First-principles data

LiGdMg2Mo6O16 (space group P3m1) by r2SCAN+U → cell volume V (Z = 1) 301.9 Å³, volume per atom 11.61 Å³
YScGaN₃ (space group No. 156) by PBE → volume of the conventional unit cell 71.93 Å³, number of atoms in the cell 6
WV₂O₆ (space group No. 136) by PBEsol → unit cell volume (Z = 2) 184.3 Å³, volume per atom 10.24 Å³
Zn₂SeTe (space group No. 31) by Stillinger-Weber (force field) → unit-cell volume (8 atoms) 204.7 Å³
gamma-titanium monoaluminide (space group No. 123) by PBEsol → unit cell volume 31.53 Å³, number of formula units Z 1
Mg₇Ni₄V₃O₁₆ (space group No. 10) by HSE06 → conventional cell volume (30 atoms) 292.8 Å³
Ca₂AuBi (space group No. 71) by PBEsol+D3(BJ) → volume of the unit cell 198.5 Å³, number of atoms in the cell 8, volume per atom 24.81 Å³
Pt4Ag (space group C2/m) by LDA → unit-cell volume 149.2 Å³, number of formula units Z 2
Ca₂Zn₅Al₂ (space group No. 123) by r2SCAN → unit cell volume 176.7 Å³, number of atoms in the cell 9, volume per atom 19.63 Å³
InAu₂Sb (space group No. 6) by r2SCAN+SOC → cell volume V 87.59 Å³, number of atoms in the cell 4
cubic GeTe (space group Fm-3m) by PET-OMat-S (machine-learned potential) → volume of the unit cell 216.1 Å³, number of atoms in the cell 8
ZnAg₃ (space group No. 65) by PBE → conventional cell volume (8 atoms) 137.0 Å³
Y₃Bi₂Te (space group No. 71) by r2SCAN+rVV10 → cell volume (12 atoms) 365.8 Å³
Li₂BaF₄ (space group No. 40) by r2SCAN → unit cell volume (Z = 4) 327.6 Å³
BiCuHfS₄ (space group No. 74) by r2SCAN → volume of the unit cell (Z = 4) 619.9 Å³, volume per atom 22.14 Å³
Pd14AlSn (space group P4/mmm) by r2SCAN → unit cell volume 241.3 Å³, number of atoms in the cell 16, volume per atom 15.08 Å³
ScBO3 (space group Pmmn) by MACE-MPA-0 (machine-learned potential) → unit-cell volume 108.0 Å³, number of atoms in the cell 10
VAl₁₀ (space group No. 227) by r2SCAN → unit cell volume (Z = 16) 2946 Å³
Ba₃Cu₄Sb₄ (space group No. 12) by MACE-MPA-0 (machine-learned potential) → cell volume V 599.0 Å³, number of formula units Z 2
La₂Rh₂Pd₄B (space group No. 123) by r2SCAN → conventional cell volume 152.4 Å³, number of formula units Z 1
wurtz-stannite AgCd₂GaS₄ by r2SCANh → volume of the conventional unit cell 374.7 Å³, number of atoms in the cell 16
Ti3Zn4Ga2 (space group C2/m) by r2SCAN → cell volume V 269.8 Å³, number of atoms in the cell 18, volume per atom 14.99 Å³
Zn4Si2O7(OH)2·H2O (space group Imm2) by LAK → volume of the conventional unit cell 467.2 Å³, number of formula units Z 2
K₂PdAs₂ (space group No. 63) by PBE → cell volume V (20 atoms) 584.0 Å³
SnCSi₄ (space group No. 8) by PBEsol → cell volume 466.4 Å³, number of formula units Z 4
BaMg₂Bi₂ (space group No. 164) by TPSS → unit cell volume 172.1 Å³, number of formula units Z 1, volume per atom 34.42 Å³
W₄Ti₃ (space group No. 107) by PBEsol → cell volume 224.9 Å³, number of formula units Z 2
zinc monosulfide (space group No. 186) by Stillinger-Weber (force field) → volume of the unit cell (32 atoms) 632.1 Å³
Cs₂SrCoO₄ (space group No. 11) by r2SCAN+U → unit cell volume 337.3 Å³, number of formula units Z 2
hexagonal niobium diboride by r2SCAN → conventional cell volume 28.04 Å³, number of atoms in the cell 3, volume per atom 9.345 Å³
Ga₅AlAs₆ (space group No. 8) by GFN1-xTB (tight binding) → unit cell volume 567.1 Å³, number of formula units Z 2, volume per atom 23.63 Å³
Cd₄Te₃S (space group No. 215) by PET-OMAD-S (machine-learned potential) → unit cell volume 253.3 Å³, number of formula units Z 1, volume per atom 31.67 Å³